AgPdF3 [P21/m], at 300 K
functional: r2SCAN meta-GGA
lattice component of thermal conductivity (κl): 1.7 W/m·K
isotopically pure κph: 1.7 W/m·K
κL at 100 nm grain size: 1.5 W/m·K
phononic thermal diffusivity: 0.65 mm²/s
CV: 2.57 MJ/(m³ K)
Cv-weighted anharmonic phonon linewidth as % of frequency: 6.2

AlAs2K2Na [Ibam, No. 72], at 300 K
functional: r²SCAN+rVV10
phononic part of the thermal conductivity for heat flow along the crystallographic a axis: 2.3 W/m·K
lattice thermal conductivity κl in the b direction: 1.4 W/m·K
phonon thermal conductivity parallel to c: 3.5 W/m·K

GeS4Si [I-4, No. 82], at 600 K
functional: r2SCAN meta-GGA
phononic part of the thermal conductivity for heat flow along the crystallographic a axis: 3.9 W/m·K
lattice thermal conductivity κl in the b direction: 3.9 W/m·K
phonon thermal conductivity parallel to c: 5.1 W/m·K

NiSeO4 (nickel(II) selenate) [Cmcm, No. 63], at 300 K
functional: r²SCAN+U
phononic part of the thermal conductivity for heat flow along the crystallographic a axis: 13 W/m·K
lattice thermal conductivity κl in the b direction: 10 W/m·K
phonon thermal conductivity parallel to c: 9.3 W/m·K

HfZrO4 (hafnium zirconate) [P2_1/c, No. 14], at 300 K
functional: r2SCAN meta-GGA
lattice component of thermal conductivity (κl): 14 W/m·K
isotopically pure κph: 15 W/m·K
κL at 100 nm grain size: 9.1 W/m·K
phononic thermal diffusivity: 5.7 mm²/s
CV: 2.52 MJ/(m³ K)
Cv-weighted anharmonic phonon linewidth as % of frequency: 1.8

GeMg2Se4 [I-42m, No. 121], at 600 K
functional: r²SCAN+rVV10
phononic part of the thermal conductivity for heat flow along the crystallographic a axis: 1.6 W/m·K
lattice thermal conductivity κl in the b direction: 1.6 W/m·K
phonon thermal conductivity parallel to c: 2.4 W/m·K

GaIr2SbTa2 [I-42d, No. 122], at 600 K
functional: r2SCAN meta-GGA
phononic part of the thermal conductivity for heat flow along the crystallographic a axis: 9.5 W/m·K
lattice thermal conductivity κl in the b direction: 9.5 W/m·K
phonon thermal conductivity parallel to c: 8.7 W/m·K

GaTaO4 (gallium orthotantalate) [Cmmm, No. 65], at 600 K
functional: r2SCAN meta-GGA
lattice component of thermal conductivity (κl): 6.9 W/m·K
isotopically pure κph: 6.9 W/m·K
κL at 100 nm grain size: 5.4 W/m·K
phononic thermal diffusivity: 2.0 mm²/s
CV: 3.50 MJ/(m³ K)
Cv-weighted anharmonic phonon linewidth as % of frequency: 6.1